TiZrGe2As2 [P4mm]; r2SCAN meta-GGA; unit-cell volume 106.6 Å³; number of formula units Z 1; volume per atom 17.77 Å³
CrMo₃C₂N₂ [P3m1]; r2SCAN meta-GGA; unit-cell volume (8 atoms) 77.35 Å³
Nb₃Pt₂ [P6₃/mmc]; r2SCAN meta-GGA; unit cell volume (10 atoms) 193.3 Å³
Tl₆TaNbSe₈ [P4̄3m]; DFT (PBE); cell volume 522.5 Å³; number of formula units Z 1
Pt8B3C [P4/mmm]; DFT (PBEsol); unit cell volume (Z = 1) 153.0 Å³
Cu₃SbSe₄ [P4̄3m]; r2SCAN meta-GGA; volume of the conventional unit cell 181.1 Å³; number of atoms in the cell 8
BiPSeTe2 [R3m]; DFT-LDA; cell volume V (hexagonal axes, 15 atoms) 398.2 Å³
Nb₂O₅ [P2/m]; DFT (PBEsol); volume of the conventional unit cell 95.94 Å³; number of atoms in the cell 7
MgAl₂SnAs₄ [I4̄2m]; SevenNet-l3i5+D3(BJ) (machine-learned potential); volume of the conventional unit cell 401.2 Å³; number of atoms in the cell 16
TaTiW2 [P42/mmc]; DFT (PBEsol); unit cell volume 257.1 Å³; number of formula units Z 4; volume per atom 16.07 Å³
MgMoN₂ [P6̄m2]; PET-OMAD-S (machine-learned potential); unit-cell volume (Z = 4) 158.3 Å³
ZrTiFe2 [P4/mmm]; DFT (PBEsol); unit-cell volume 55.33 Å³; number of formula units Z 1; volume per atom 13.83 Å³
Cs₃TlNi₂Te₄ [Cmcm]; r2SCAN meta-GGA; unit cell volume (Z = 4) 1418 Å³; volume per atom 35.44 Å³
NbAl [P4/nmm]; BLYP; cell volume V (4 atoms) 72.56 Å³
As [Pm-3m]; DFT-LDA; unit cell volume 19.21 Å³; number of atoms in the cell 1; volume per atom 19.21 Å³
POBrF₂ [Pnma]; r2SCAN+rVV10; unit cell volume (20 atoms) 371.2 Å³
TlBO₂ [R32]; r2SCAN meta-GGA; unit cell volume (hexagonal axes, 36 atoms) 640.8 Å³
Th₃Au [P4/mmm]; r2SCAN meta-GGA; conventional cell volume (Z = 1) 117.3 Å³
γ''-FeN; SevenNet-0 (machine-learned potential); unit-cell volume (Z = 4) 75.69 Å³
Sc₃AlN₄ [R3̄m]; PET-OMat-S+D3(BJ) (machine-learned potential); unit cell volume (hexagonal axes) 251.3 Å³; number of formula units Z 3; volume per atom 10.47 Å³
Mn₂(SO₄)₃ [R3]; r2SCAN+rVV10; volume of the unit cell (hexagonal axes, 51 atoms) 628.3 Å³; volume per atom 12.32 Å³
InN; DFT (PBE); unit cell volume (Z = 2) 64.26 Å³; volume per atom 16.06 Å³
Sr2Ag5Ga5 [Pmmm]; r2SCAN meta-GGA; conventional cell volume 243.6 Å³; number of formula units Z 1
In₂RuMoSe₆ [P2₁/c]; r2SCAN+rVV10; unit cell volume 1863 Å³; number of atoms in the cell 80